Computed values

Q: What does r²SCAN give for Lu₂SnC [P6₃/mmc]?
A: The solar-weighted absorptance of a planar surface is 47 %, the plasmonic quality factor −ε_1/ε_2 at 800 nm is 0.00, the 800 nm reflectivity is 55 %, the luminous transmittance in daylight (10 nm film) is 36 %, the difference in reflectivity between polarization directions at a wavelength of 800 nm is 17 points and the principal plasma energy ratio ħω_p,mid/ħω_p,max is 1.

Task: estimate the r²SCAN result for CaAuAl [Pnma].
Answer: solar-weighted absorptance of a planar surface 37 %, plasmonic quality factor −ε_1/ε_2 at 555 nm 0.30, 555 nm reflectivity 52 %, luminous transmittance in daylight (10 nm film) 31 % and difference in reflectivity between polarization directions at a wavelength of 555 nm 21 points